Computed values

crystal & symmetry & functional & result \\
\hline
tetragonal Mn₃Pd₁₂Te (manganese palladium telluride) & P4/mmm, tetragonal & r²SCAN & states at the Fermi level per eV per atom of its element (Mn 3d) 0.17; states at the Fermi level per eV per atom of its element (Pd 4d) 0.69; states at the Fermi level per eV per atom of its element (Te 5s) 0.028; states at the Fermi level per eV per atom of its element (Te 5p) 0.69 \\
monoclinic CsCrTe₂ (cesium chromium telluride) & C2/m, monoclinic & GGA-PBEsol & bulk modulus 36 GPa \\
tetragonal Rb₂BaNp₂O₇ (rubidium barium neptunium oxide) & I4/mmm, tetragonal & r²SCAN & nearest neighbours (Np–O) 1.95 Å; nearest neighbours (Rb–O) 2.86 Å; nearest neighbours (Ba–O) 2.94 Å \\
rhombohedral TlAsTe₂ & R3m, rhombohedral & r2SCAN+rVV10 & field gradient Vzz (Tl) -9.33 ×10²¹ V/m²; field gradient's asymmetry (Tl) 0.00; field gradient Vzz (As) -0.47 ×10²¹ V/m²; field gradient's asymmetry (As) 0.00; quadrupole coupling size (As) 3.53 MHz; highest NQR line (As) 1.77 MHz \\